Computed values

Co3Rh (P63/mmc) | r2SCAN | unscreened plasma energy of free electrons: 5.59 eV | least unscreened plasma energy over polarisations: 5.38 eV | lowest plasmon: 8.96 eV | plasmonic quality −ε1/ε2 at 633 nm: 0.20 | sunlight absorbed by an opaque piece: 32 % | daylight through a 10 nm film: 11 %
Zr2NiPdCu2Ga2 (P-4m2) | r2SCAN | unscreened plasma energy of free electrons: 3.48 eV | least unscreened plasma energy over polarisations: 3.38 eV | lowest plasmon: 14.84 eV | sunlight absorbed by an opaque piece: 49 % | daylight through a 10 nm film: 30 % | width of hyperbolic range: 0.00 eV